Calculated properties

r2SCAN predicts that Zr3Cu4Si6 in I4/mmm, tetragonal has an energy above the convex hull of 0.0 meV/atom, an atomisation energy per atom of 5.20 eV atom⁻¹, a D(EF) of 0.21 per eV per atom, a γ_band of 6.4 mJ/(mol K²) and a density of 5.95 g/cm3. r2SCAN gives GaAl2B28 in P1 an energy above the convex hull of 7 meV/atom, an atomisation energy per atom of 5.93 eV atom⁻¹, a D(EF) of 0.03 per eV per atom, a γ_band of 2.2 mJ/(mol K²) and a density of 2.90 g/cm3. r2SCAN predicts that Y2RhPt9 in P4/mmm has an energy above the convex hull of 61 meV/atom, an atomisation energy per atom of 6.07 eV atom⁻¹, a D(EF) of 0.84 per eV per atom, a γ_band of 23.8 mJ/(mol K²), a density of 17.06 g/cm3 and a ΔHf (incl. SOC) of -0.639 eV atom⁻¹. r2SCAN predicts that Ti3Nb2Pt in Cmmm has an energy above the convex hull of 94 meV/atom, an atomisation energy per atom of 5.80 eV atom⁻¹, a D(EF) of 1.06 per eV per atom, a γ_band of 14.94 mJ/(mol K²), a density of 8.81 g/cm3 and a ΔHf (incl. SOC) of -0.369 eV atom⁻¹. r2SCAN predicts that Rh2Ga in I4/mmm has an energy above the convex hull of 78 meV/atom, an atomisation energy per atom of 4.98 eV atom⁻¹, a D(EF) of 1.19 per eV per atom, a γ_band of 8.46 mJ/(mol K²) and a density of 11.13 g/cm3. r2SCAN predicts that Ni6Ir2Si in C2/m, monoclinic has an energy above the convex hull of 65 meV/atom, an atomisation energy per atom of 5.34 eV atom⁻¹, a D(EF) of 0.87 per eV per atom, a γ_band of 18.36 mJ/(mol K²), a density of 12.25 g/cm3 and a ΔHf (incl. SOC) of -0.139 eV atom⁻¹. r2SCAN+rVV10 gives LiEuSb in Pnma, orthorhombic an energy above the convex hull of 0.0 meV/atom, an atomisation energy per atom of 3.39 eV atom⁻¹, a D(EF) of 0.15 per eV per atom, a γ_band of 1.05 mJ/(mol K²), a density of 6.07 g/cm3 and a ΔHf (incl. SOC) of -1.118 eV atom⁻¹. r2SCAN gives Zr3Ru2Pt in P4/mmm, tetragonal an energy above the convex hull of 100 meV/atom, an atomisation energy per atom of 6.67 eV atom⁻¹, a D(EF) of 0.64 per eV per atom, a γ_band of 9.00 mJ/(mol K²), a density of 10.45 g/cm3 and a ΔHf (incl. SOC) of -0.775 eV atom⁻¹. r2SCAN predicts that AuInSn2 in Cmcm, orthorhombic has an energy above the convex hull of 108 meV/atom, an atomisation energy per atom of 3.13 eV atom⁻¹, a D(EF) of 0.40 per eV per atom, a γ_band of 3.80 mJ/(mol K²), a density of 9.01 g/cm3 and a ΔHf (incl. SOC) of -0.052 eV atom⁻¹. r2SCAN predicts that Sr2Rh2Sn in Fdd2, orthorhombic has an energy above the convex hull of 39 meV/atom, an atomisation energy per atom of 4.08 eV atom⁻¹, a D(EF) of 0.62 per eV per atom, a γ_band of 7.35 mJ/(mol K²), a density of 6.63 g/cm3 and a ΔHf (incl. SOC) of -0.533 eV atom⁻¹. r2SCAN predicts that AcAlIO6 in P312, trigonal has an energy above the convex hull of 76 meV/atom, an atomisation energy per atom of 4.92 eV atom⁻¹, a D(EF) of 0.09 per eV per atom, a γ_band of 1.80 mJ/(mol K²), a density of 6.28 g/cm3 and a ΔHf (incl. SOC) of -2.079 eV atom⁻¹. r2SCAN+U gives Ag2Co2F7 in I41/amd, tetragonal an energy above the convex hull of 0.0 meV/atom, a D(EF) of 0.50 per eV per atom, a γ_band of 12.9 mJ/(mol K²) and a density of 5.45 g/cm3. r2SCAN predicts that MgRuGa in Pmmm, orthorhombic has an energy above the convex hull of 43 meV/atom, an atomisation energy per atom of 3.87 eV atom⁻¹, a D(EF) of 0.35 per eV per atom, a γ_band of 2.49 mJ/(mol K²) and a density of 5.93 g/cm3. r2SCAN predicts that Mg3Pt4Si2 in C2/m, monoclinic has an energy above the convex hull of 78 meV/atom, an atomisation energy per atom of 4.91 eV atom⁻¹, a D(EF) of 0.26 per eV per atom, a γ_band of 5.58 mJ/(mol K²), a density of 10.4 g/cm3 and a ΔHf (incl. SOC) of -0.750 eV atom⁻¹. r2SCAN predicts that Cs4KCd3F12 in Im-3m, cubic has an energy above the convex hull of 0.0 meV/atom, an atomisation energy per atom of 3.52 eV atom⁻¹, a D(EF) of 0.31 per eV per atom, a γ_band of 14.4 mJ/(mol K²) and a density of 4.99 g/cm3. r2SCAN gives Nb6Cu7 in R-3m, rhombohedral an energy above the convex hull of 36 meV/atom, an atomisation energy per atom of 5.05 eV atom⁻¹, a D(EF) of 0.73 per eV per atom, a γ_band of 22.4 mJ/(mol K²) and a density of 8.87 g/cm3. r2SCAN gives Pd2Pt2SeS3 in P-4m2, tetragonal an energy above the convex hull of 20 meV/atom, an atomisation energy per atom of 4.34 eV atom⁻¹, a D(EF) of 0.07 per eV per atom, a γ_band of 1.28 mJ/(mol K²), a density of 8.31 g/cm3 and a ΔHf (incl. SOC) of -0.454 eV atom⁻¹. r2SCAN+rVV10 predicts that In3Se2 in R-3m has an energy above the convex hull of 40 meV/atom, an atomisation energy per atom of 3.15 eV atom⁻¹, a D(EF) of 0.24 per eV per atom, a γ_band of 2.80 mJ/(mol K²) and a density of 6.33 g/cm3. r2SCAN predicts that RbRh4O8 in C2/m, monoclinic has an energy above the convex hull of 0.0 meV/atom, an atomisation energy per atom of 4.60 eV atom⁻¹, a D(EF) of 0.27 per eV per atom, a γ_band of 8.3 mJ/(mol K²) and a density of 6.67 g/cm3. r2SCAN predicts that ZrTi5Ir6 in Immm has an energy above the convex hull of 24 meV/atom, an atomisation energy per atom of 6.93 eV atom⁻¹, a D(EF) of 0.65 per eV per atom, a γ_band of 18.4 mJ/(mol K²), a density of 13.43 g/cm3 and a ΔHf (incl. SOC) of -0.940 eV atom⁻¹. r2SCAN gives Ba2Pt5Cu5 in Pmmm, orthorhombic an energy above the convex hull of 0.0 meV/atom, an atomisation energy per atom of 4.83 eV atom⁻¹, a D(EF) of 0.29 per eV per atom, a γ_band of 8.2 mJ/(mol K²), a density of 12.25 g/cm3 and a ΔHf (incl. SOC) of -0.477 eV atom⁻¹. r2SCAN predicts that Zr5Sn3Si in P63/mcm, hexagonal has an energy above the convex hull of 0.0 meV/atom, an atomisation energy per atom of 5.54 eV atom⁻¹, a D(EF) of 0.52 per eV per atom, a γ_band of 10.98 mJ/(mol K²), a density of 7.29 g/cm3 and a ΔHf (incl. SOC) of -0.776 eV atom⁻¹. r2SCAN+rVV10 predicts that Ga2Nb3S6 in R32 has an energy above the convex hull of 88 meV/atom, an atomisation energy per atom of 5.13 eV atom⁻¹, a D(EF) of 0.26 per eV per atom, a γ_band of 6.6 mJ/(mol K²) and a density of 4.49 g/cm3. r2SCAN gives Mg5Pd6Zn in Immm, orthorhombic an energy above the convex hull of 5 meV/atom, an atomisation energy per atom of 3.58 eV atom⁻¹, a D(EF) of 0.39 per eV per atom, a γ_band of 10.9 mJ/(mol K²) and a density of 7.46 g/cm3.